A Te dopant on a Si site (Te_Si) in melt-quenched amorphous Si40N40O20 (averaged over sites) was studied in HSE06 (remark: this method failed its lab check in oxides; a learned potential made the glass; often metastable), where its (2+/1+) level relative to the valence band maximum equals -0.13 eV, its (2+/1+) level's depth below the conduction band minimum equals 4.81 eV, its (2+/0) level relative to the valence band maximum equals 0.14 eV and its (2+/0) level's depth below the conduction band minimum equals 4.55 eV.
Cl on O's site in AgAlO2 (space group P63/mmc) was studied in HSE06 (remark: further charges may be stable), where its (1+/0) level relative to the valence band maximum equals 2.77 eV and its (1+/0) level's depth below the conduction band minimum equals 0.07 eV.